DFT results

non-crystalline HfO2-Al2O3-TiO2 (23.5 mol% Al2O3 and 6.2 mol% TiO2, balance HfO2) was studied in r2SCAN (remark: a learned potential made the glass), where its static dielectric constant ε0 equals 14.890.
amorphous Al40Ta35Hf25 oxide was studied in r2SCAN (remark: a learned potential made the glass), where its static dielectric constant ε0 equals 13.710.
Within r2SCAN, non-crystalline HfO2-TiO2-Al2O3 (22.7 mol% TiO2 and 8.1 mol% Al2O3, balance HfO2) (remark: a learned potential made the glass) is found to have a static dielectric constant ε0 of 18.554.
non-crystalline Ti0.56Si0.21Zr0.17Ge0.06O2 was studied in r2SCAN (remark: a learned potential made the glass), where its static dielectric constant ε0 equals 18.730.
Within r2SCAN, non-crystalline Al2O3-HfO2-La2O3 (42.5 mol% HfO2 and 4.7 mol% La2O3, balance Al2O3) (remark: a learned potential made the glass) is found to have a static dielectric constant ε0 of 12.574.
non-crystalline Se73As15S12 was studied in r2SCAN (remark: a learned potential made the glass), where its static dielectric constant ε0 equals 8.30.
Within r2SCAN, non-crystalline B2O3-SiO2 (41.8 mol% B2O3, balance SiO2) (remark: a learned potential made the glass) is found to have a static dielectric constant ε0 of 3.61.
Within r2SCAN, non-crystalline Si0.93Mg0.07OxNy (N/(N+O) = 0.4) (remark: a learned potential made the glass) is found to have a static dielectric constant ε0 of 5.933.
Within r2SCAN, non-crystalline Ga2O3-GeO2-WO3-ZnO (23.5 mol% WO3, 23.5 mol% ZnO and 17.6 mol% Ga2O3, balance GeO2) (remark: a learned potential made the glass) is found to have a static dielectric constant ε0 of 8.84.
Within r2SCAN, non-crystalline S56As26Ge18 (remark: a learned potential made the glass) is found to have a static dielectric constant ε0 of 7.90.
Within r2SCAN, non-crystalline Ta2O5-Al2O3-Nb2O5 (31 mol% Al2O3 and 16 mol% Nb2O5, balance Ta2O5) (remark: a learned potential made the glass) is found to have a static dielectric constant ε0 of 14.499.
Within r2SCAN, amorphous Hf62Al38 oxynitride with 40% N (remark: a learned potential made the glass) is found to have a static dielectric constant ε0 of 19.472.
Within r2SCAN, non-crystalline Al0.78Y0.12B0.1OxNy (N/(N+O) = 0.5) (remark: a learned potential made the glass) is found to have a static dielectric constant ε0 of 9.85.
Within r2SCAN, non-crystalline Se72Ge28 (remark: a learned potential made the glass) is found to have a static dielectric constant ε0 of 8.101.